DFT results

With r2SCAN, we obtain for CaMn₂Ge₂ (#139) a unit cell volume of 188.9 Å³ and a number of formula units Z of 2.
Calculations on K₄FeNp₃O₁₂ (#229) with r2SCAN yield a unit cell volume of 589.6 Å³ and a number of atoms in the cell of 40.
Calculations on NiPtF₆ (#148) with PET-OMat-S (machine-learned potential) yield a unit cell volume (hexagonal axes, 24 atoms) of 306.0 Å³ and a volume per atom of 12.75 Å³.
With r2SCAN, we obtain for TbPdTl (#189) a unit cell volume of 199.3 Å³ and a number of formula units Z of 3.
With PET-MAD-S 1.6+D3(BJ) (machine-learned potential), we obtain for Ag₂TiF₆ (#162) a unit cell volume of 127.7 Å³ and a number of atoms in the cell of 9.
Calculations on Hf₄C₃O (#166) with MACE-MPA-0 (machine-learned potential) yield a unit cell volume (hexagonal axes) of 297.2 Å³ and a number of atoms in the cell of 24.
Calculations on Pd₃S (#63) with PBEsol yield a unit cell volume of 242.5 Å³ and a number of atoms in the cell of 16.
Calculations on Ti2Cu (I4/mmm) with r2SCAN+rVV10 yield a unit cell volume of 90.36 Å³, a number of formula units Z of 2 and a volume per atom of 15.06 Å³.
Calculations on RbAgF4 (P42/m) with PBE0 yield a unit cell volume (Z = 2) of 351.2 Å³.
Calculations on Fe₂Rh₃Si (#129) with r2SCAN yield a unit cell volume of 157.2 Å³, a number of formula units Z of 2 and a volume per atom of 13.10 Å³.
Calculations on NbAs₂ (#139) with r2SCAN yield a unit cell volume of 100.4 Å³, a number of atoms in the cell of 6 and a volume per atom of 16.73 Å³.
With EAM (force field), we obtain for Cu₁₃Co₂ (#12) a unit cell volume of 352.0 Å³ and a number of formula units Z of 2.
Calculations on Sc₄Se₄S (#87) with r2SCAN yield a unit cell volume of 387.9 Å³, a number of formula units Z of 2 and a volume per atom of 21.55 Å³.
Calculations on EuLuCuS₃ (#63) with PBE+U yield a unit cell volume of 505.9 Å³ and a number of formula units Z of 4.
With PET-OMat-S (machine-learned potential), we obtain for NbRh (P4/mmm) a unit cell volume (Z = 1) of 32.02 Å³ and a volume per atom of 16.01 Å³.
Calculations on Mn₂Fe₄Al₃In₃ (#139) with HISS yield a unit cell volume of 400.0 Å³ and a number of atoms in the cell of 24.
With PBE+U, we obtain for LaCoF₆ (#132) a unit cell volume of 218.4 Å³ and a number of formula units Z of 2.
With MS1, we obtain for BaSrF₂Br₂ (#99) a unit cell volume (6 atoms) of 145.9 Å³ and a volume per atom of 24.32 Å³.
With r2SCAN+rVV10, we obtain for Li₂Cd₃GeTe₃Se₂S (#8) a unit cell volume of 704.2 Å³ and a number of atoms in the cell of 24.
With PBE, we obtain for DyPdHg (#189) a unit cell volume of 195.9 Å³ and a number of formula units Z of 3.
With HSE06+D3, we obtain for YBi₃Te₆ (#160) a unit cell volume (hexagonal axes, 30 atoms) of 970.5 Å³ and a volume per atom of 32.35 Å³.
Calculations on GaAlSe₂ (#140) with r2SCAN yield a unit cell volume of 381.8 Å³ and a number of atoms in the cell of 16.
Calculations on TiSiO4 (Pmn21) with r2SCAN yield a unit cell volume of 109.3 Å³ and a number of atoms in the cell of 12.
Calculations on Pd₂MnGa (#225) with TPSS yield a unit cell volume (16 atoms) of 231.6 Å³.